Compound & Symmetry & Method & Result \\
\hline
rhombohedral BiAlO3 & R3c & DFT (LDA) & cell volume V (hexagonal axes, Z = 6) 324.5 Å³ \\
sodium uranium sulfide (NaUS4) & R-3m & SevenNet-l3i5 (machine-learned potential) & cell volume (hexagonal axes, Z = 3) 412.2 Å³ \\